Computed values

Within PBEsol, BaLaRuO4 (space group No. 107) is found to have a density of states N(E) averaged over approximately E_F ± 0.2 eV of 0.476 states/eV per atom, a spin polarisation near the Fermi level of -20.97 % and a maximum spin magnetic moment on a single atom of 0.274 Bohr magnetons.